Within r2SCAN+rVV10, K2BiNpS4 (P2/m) is found to have an electrons per atom (filled shells, Np 5f) of 4.2, a band centre from the valence band top (filled shells, Np 5f) of -0.39 eV, an electrons per atom (filled shells, S 3p) of 4.8 and a band centre from the valence band top (filled shells, S 3p) of -3.08 eV.
Ag3ZrF7 (Cm) was studied in r²SCAN, where its electrons per atom (filled shells, Ag 4d) equals 9.9, its band centre from the valence band top (filled shells, Ag 4d) equals -0.91 eV, its electrons per atom (filled shells, Zr 4d) equals 1.5, its band centre from the valence band top (filled shells, Zr 4d) equals -5.01 eV, its electrons per atom (filled shells, F 2p) equals 5.6 and its band centre from the valence band top (filled shells, F 2p) equals -3.88 eV.
Within r²SCAN, Ca2LaMg9 (R-3m, no. 166) is found to have an electrons per atom (filled shells, La 5d) of 2.9, a band centre from the Fermi level (filled shells, La 5d) of -1.22 eV, an electrons per atom (filled shells, La 4f) of 0.1 and a band centre from the Fermi level (filled shells, La 4f) of -0.76 eV.
CeTcPH (P4/nmm, no. 129) was studied in r²SCAN, where its electrons per atom (filled shells, Ce 5d) equals 2.1, its band centre from the Fermi level (filled shells, Ce 5d) equals -3.21 eV, its electrons per atom (filled shells, Ce 4f) equals 1.2, its band centre from the Fermi level (filled shells, Ce 4f) equals -0.55 eV, its electrons per atom (filled shells, Tc 4d) equals 6.3 and its band centre from the Fermi level (filled shells, Tc 4d) equals -2.53 eV.
Within r2SCAN+U, BaPrMn2O5 (P4/mmm) is found to have an electrons per atom (filled shells, O 2p) of 5.1 and a band centre from the Fermi level (filled shells, O 2p) of -3.81 eV.
Pd6AuAs (C2/m, no. 12) was studied in r²SCAN, where its electrons per atom (filled shells, Pd 4d) equals 9.3, its band centre from the Fermi level (filled shells, Pd 4d) equals -2.54 eV, its electrons per atom (filled shells, Au 5d) equals 9.7, its band centre from the Fermi level (filled shells, Au 5d) equals -4.06 eV, its electrons per atom (filled shells, As 4s) equals 1.6 and its band centre from the Fermi level (filled shells, As 4s) equals -11.99 eV.
Cu2TeBr (P4mm, no. 99) was studied in r2SCAN+rVV10, where its electrons per atom (filled shells, Cu 3d) equals 9.8, its band centre from the Fermi level (filled shells, Cu 3d) equals -2.66 eV, its electrons per atom (filled shells, Te 5s) equals 1.9, its band centre from the Fermi level (filled shells, Te 5s) equals -11.58 eV, its electrons per atom (filled shells, Te 5p) equals 4.4 and its band centre from the Fermi level (filled shells, Te 5p) equals -3.20 eV.
Within r²SCAN, Sc3Ru2In (P4/mmm, no. 123) is found to have an electrons per atom (filled shells, Sc 3d) of 1.8, a band centre from the Fermi level (filled shells, Sc 3d) of -1.89 eV, an electrons per atom (filled shells, Ru 4d) of 7.5, a band centre from the Fermi level (filled shells, Ru 4d) of -1.95 eV, an electrons per atom (filled shells, In 5s) of 1.2 and a band centre from the Fermi level (filled shells, In 5s) of -5.84 eV.
Within r²SCAN, BaMg2InSn (P4/nmm) is found to have an electrons per atom (filled shells, Sn 5s) of 1.7, a band centre from the Fermi level (filled shells, Sn 5s) of -7.19 eV, an electrons per atom (filled shells, Sn 5p) of 4.4 and a band centre from the Fermi level (filled shells, Sn 5p) of -1.71 eV.
La2Pt6AlSi (Pmmn, no. 59) was studied in r²SCAN, where its electrons per atom (filled shells, La 5d) equals 1.9, its band centre from the Fermi level (filled shells, La 5d) equals -3.36 eV, its electrons per atom (filled shells, La 4f) equals 0.2, its band centre from the Fermi level (filled shells, La 4f) equals -2.69 eV, its electrons per atom (filled shells, Pt 5d) equals 9.0 and its band centre from the Fermi level (filled shells, Pt 5d) equals -3.65 eV.
NaLi2AlH6 (R3, no. 146) was studied in r²SCAN, where its electrons per atom (filled shells, Al 3p) equals 2.1, its band centre from the valence band top (filled shells, Al 3p) equals -2.75 eV, its electrons per atom (filled shells, H 1s) equals 1.4 and its band centre from the valence band top (filled shells, H 1s) equals -1.90 eV.
Within r²SCAN, LaNiZn11 (C2/m) is found to have an electrons per atom (filled shells, La 5d) of 3.5, a band centre from the Fermi level (filled shells, La 5d) of -2.15 eV, an electrons per atom (filled shells, La 4f) of 0.2, a band centre from the Fermi level (filled shells, La 4f) of -1.88 eV, an electrons per atom (filled shells, Ni 3d) of 9.1 and a band centre from the Fermi level (filled shells, Ni 3d) of -1.72 eV.
Zr3Zn3Ga2 (Cmcm) was studied in r²SCAN, where its electrons per atom (filled shells, Zr 4d) equals 3.3, its band centre from the Fermi level (filled shells, Zr 4d) equals -1.54 eV, its electrons per atom (filled shells, Zn 3d) equals 9.9, its band centre from the Fermi level (filled shells, Zn 3d) equals -7.30 eV, its electrons per atom (filled shells, Ga 4s) equals 1.3 and its band centre from the Fermi level (filled shells, Ga 4s) equals -6.80 eV.
Ti3VGa2N2 (P3m1, no. 156) was studied in r²SCAN, where its electrons per atom (filled shells, Ti 3d) equals 2.7, its band centre from the Fermi level (filled shells, Ti 3d) equals -2.67 eV, its electrons per atom (filled shells, V 3d) equals 3.7, its band centre from the Fermi level (filled shells, V 3d) equals -2.41 eV, its electrons per atom (filled shells, Ga 4s) equals 1.2 and its band centre from the Fermi level (filled shells, Ga 4s) equals -6.47 eV.
La7Pt4Au (Cm, no. 8) was studied in r²SCAN, where its electrons per atom (filled shells, Au 5d) equals 9.5 and its band centre from the Fermi level (filled shells, Au 5d) equals -5.33 eV.
Within r²SCAN, LuBi(BO3)2 (R-3, no. 148) is found to have an electrons per atom (filled shells, Lu 5d) of 1.1, a band centre from the valence band top (filled shells, Lu 5d) of -3.80 eV, an electrons per atom (filled shells, Lu 4f) of 14, a band centre from the valence band top (filled shells, Lu 4f) of -2.14 eV, an electrons per atom (filled shells, Bi 6s) of 1.9 and a band centre from the valence band top (filled shells, Bi 6s) of -8.20 eV.